Computed values

## NiCu₂Al₂ (C2/c, no. 15)
r2SCAN meta-GGA results
avg. Im ε_inter for λ from 800 to 2500 nm: 28

## SnGeSSe (R3m), +1.5% biaxial strain in the (0001) plane
PET-OMAD-S (machine-learned potential) results
mean atomic volume: 23.1 Å³/atom

## CaAl₂Te₄ (I422, no. 97)
DFT (PBEsol) results
bulk modulus K: 31 GPa

## CmO(OH) (P2₁/m, no. 11)
r2SCAN meta-GGA results
energy above the hull (EAH): 0.0 meV per atom
atomization energy per atom: 5.60 eV/atom
mass density: 9.46 g/cc
total magnetic moment: 0.00 μB per formula unit
SOC-corrected formation energy: -2.632 eV/atom